Calculated properties

With DFT-r2SCAN, we obtain for Hf2BN (Cmcm) an average QTAIM charge of Hf of 1.67 e, an average QTAIM charge of B of -1.33 e and an average QTAIM charge of N of -2.02 e.

Calculations on CdS (R3m) (at T = 300 K) with r²SCAN+rVV10 yield a size of cubic forces relative to harmonic forces in per cent for classical thermal motion of 24, a four-phonon share of heat-carrying phonon scattering in per cent of 37 and a Wigner coherence term as a percentage of total κ_L of 1.